{"formula": "CuIr6Ta7", "sg": "P4/mmm, tetragonal", "case": "(107) slab", "xc": "DFT-r2SCAN", "remark": "perhaps lowered by a distortion", "surface energy [J/m²]": 2.40}
{"formula": "bixbyite yttrium oxide", "case": "Zr_Y-Zr_Y", "xc": "DFT-HSE06", "remark": "shallow levels aren't counted", "highest stable charge [e]": 2, "lowest stable charge [e]": -2}
{"formula": "SnRbH", "sg": "P21/m, monoclinic", "xc": "DFT-r2SCAN", "hole mass (harmonic mean over directions) [m_e]": 0.722}
{"formula": "InSrBa4", "sg": "P4/mmm, tetragonal", "xc": "DFT-r2SCAN", "electrons per atom (filled shells, Ba 5p)": 6.0, "band centre from the Fermi level (filled shells, Ba 5p) [eV]": -14.67, "electrons per atom (filled shells, In 5s)": 1.7, "band centre from the Fermi level (filled shells, In 5s) [eV]": -5.01, "electrons per atom (filled shells, In 5p)": 2.9, "band centre from the Fermi level (filled shells, In 5p) [eV]": -0.99}
{"formula": "CdCaH2O2F2", "sg": "Pm, monoclinic", "xc": "rMS-RPBEl", "electron effective mass [electron masses]": 0.52}
{"formula": "RhInSr2O6", "sg": "Fm-3m, cubic", "xc": "DFT-r2SCAN", "plasma frequency [eV]": 1.43, "rms Fermi velocity [×10⁵ m/s]": 1.66, "resistivity times mean free path [×10⁻¹⁶ Ω m²]": 44.7, "spin polarisation of current [%]": -100}
{"formula": "SnSr6O8", "sg": "Fm-3m, cubic", "case": "Li_Sr center, under the most favorable growth conditions for the defect", "xc": "r2SCAN with HSE06 band edges", "remark": "further charges may be stable", "formation energy with Fermi level in mid gap [eV]": 0.91}
{"formula": "yttrium niobate (YNbO4)", "sg": "P2/c, monoclinic", "case": "for T = 600 K", "xc": "DFT-r2SCAN", "lattice thermal conductivity (a) [W/(m K)]": 3.7, "lattice thermal conductivity (b) [W/(m K)]": 3.0, "lattice thermal conductivity (c) [W/(m K)]": 3.9}
{"formula": "a-Fe0.8Ge0.08B0.12", "xc": "DFT-r2SCAN", "remark": "a learned potential made the glass", "density [g/cm³]": 7.533, "mean coordination": 12.205, "mean bond length [Å]": 2.526, "formation energy [eV/atom]": 0.055}
{"formula": "AgGaSe2O8", "sg": "C2/m", "case": "-1% biaxial strain in the (001) plane", "xc": "DFT-PBEsol", "remark": "doubtful: two programs disagree under PBEsol", "calculated band gap [eV]": 1.00}
{"formula": "karrooite (MgTi2O5)", "sg": "Cmcm", "case": "Co substituting for Ti, 1 in 12", "xc": "DFT-HSE06", "remark": "doubtful: it includes the strain energy of another functional's geometry", "substitution energy [eV]": 8.12}
{"formula": "AlPO4", "sg": "P21", "xc": "DFT-r2SCAN", "elastic constant (C44) [GPa]": 24.1, "elastic constant (C55) [GPa]": 11.0, "elastic constant (C66) [GPa]": 18.1, "elastic constant (C15) [GPa]": -1.9, "elastic constant (C25) [GPa]": 3.4, "elastic constant (C35) [GPa]": 1.6}
{"formula": "Mn2InCr3Se8", "sg": "R-3m", "xc": "DFT-r2SCAN", "rms displacement along one axis at 298 K (Mn) [Å]": 0.100, "rms displacement along one axis at 298 K (In) [Å]": 0.106, "rms displacement along one axis at 298 K (Cr) [Å]": 0.086, "rms displacement along one axis at 298 K (Se) [Å]": 0.092}
{"formula": "triiron tetraselenide (Fe3Se4)", "sg": "C2/m, monoclinic", "xc": "DFT-r2SCAN", "states at the Fermi level per eV per atom of its element (Fe 3d)": 0.56, "states at the Fermi level per eV per atom of its element (Se 4p)": 0.30}
{"formula": "YSbF8", "sg": "P21/m, monoclinic", "xc": "DFT-r2SCAN", "energy above hull [meV/atom]": 0.0, "cohesive energy [eV/atom]": 4.61, "density [g/cm³]": 4.45, "formation energy with spin-orbit coupling [eV/atom]": -3.232}
{"formula": "AmKHP3O10", "sg": "P-1, triclinic", "xc": "DFT-r2SCAN", "magnetisation [T]": 0.32}
{"formula": "YbHfIr2", "sg": "P4/mmm", "xc": "DFT-r2SCAN", "magnetic moment [μB per atom]": 0.10}
{"formula": "CeGa3(BO3)4", "sg": "R32", "xc": "DFT-HSE06", "sizes of the largest moments within atomic spheres (Ce) [μB]": 0.94}
{"formula": "4H-SnS2", "sg": "P63mc", "case": "-1% uniaxial strain along [11-20]", "xc": "HSE06+D3", "lattice constant a [Å]": 3.646, "lattice constant c [Å]": 12.21, "density [g/cm³]": 4.347, "mean distance to the nearest neighbour [Å]": 2.548, "shortest distance from Sn to its first shell of neighbours [Å]": 2.548, "longest distance from Sn to its first shell of neighbours [Å]": 2.564, "lab value": "unstrained SnS2 (berndtite-4H, P63mc): a = 3.65, c = 11.8 Å; unstrained SnS2 (α): density = 4.5 g/cm³"}
{"formula": "Al12Co", "sg": "Im-3, cubic", "case": "(001) slab, 7.4 Å thick", "xc": "optPBE-vdW", "remark": "doubtful: it includes the strain energy of another functional's geometry", "surface energy [J/m²]": 0.97}
{"formula": "Mn2KCsCl6", "sg": "C2/c, monoclinic", "xc": "r2SCAN+U+rVV10", "mean field temperature [K]": 57, "Curie Weiss temperature [K]": -57}
{"formula": "Au6LaSi2", "sg": "P4/mmm, tetragonal", "case": "biaxial ε∥ = -1.6%, (001) plane", "xc": "DFT-PBEsol", "volume [Å³ per atom]": 18.0}
{"formula": "TiCu4Te2S2", "sg": "Fmm2, orthorhombic", "xc": "DFT-HSE06", "calculated band gap [eV]": 1.53}
{"formula": "Hf5Si3", "sg": "P63/mcm, hexagonal", "xc": "DFT-r2SCAN", "formation energy [eV per atom]": -0.79, "lab value": "formation enthalpy = -559 kJ/mol (298 K)"}